compound  symmetry  method  result
In3P2Sb  P3m1  DFT (PBEsol)  unit cell volume 169.8 Å³; number of formula units Z 1; volume per atom 28.30 Å³
TaNb2VN4  P-6m2  MACE-MPA-0 (machine-learned potential)  unit cell volume (Z = 1) 83.35 Å³
GdNiO3  Pnma  DFT (r2SCAN)  unit cell volume 214.6 Å³; number of atoms in the cell 20
C2N4O4S3  C2/c  MACE-MPA-0+D3(BJ) (machine-learned potential)  unit cell volume 821.5 Å³; number of atoms in the cell 52
In2Ga2Se3Te  P3m1  PET-OMat-S+D3(BJ) (machine-learned potential)  unit cell volume 226.5 Å³; number of atoms in the cell 8
InB7N8  Amm2  rev-vdW-DF2  unit cell volume (32 atoms) 319.7 Å³
Sc5In2N7  I4/mmm  DFT (PBE)  unit cell volume 336.0 Å³; number of formula units Z 2
SiSn  P-6m2  DFT (r2SCAN)  unit cell volume (4 atoms) 108.4 Å³